Simulation summary

Na2CaOsO6 (space group P21/c) by r2SCAN -> electron mass (at 6° from a) 0.73 m_e, electron mass (along b) 0.76 m_e, electron mass (at 6° from the normal to the ab plane) 1.7 m_e
Fe2As2O7·2H2O (space group P21/c) by r²SCAN+U -> electron mass (along a) 0.45 m_e, electron mass (normal to the ab plane) 0.48 m_e, electron mass (along b) 0.49 m_e
BeThN2 (space group Cmcm) by r2SCAN -> electron mass (along a) 0.40 m_e, electron mass (along b) 0.40 m_e, electron mass (along c) 0.72 m_e
cupric fluoride (CuF2) (space group #65) by r2SCAN -> electron mass (along c) 1.3 m_e, electron mass (along a) 1.5 m_e, electron mass (along b) 9.6 m_e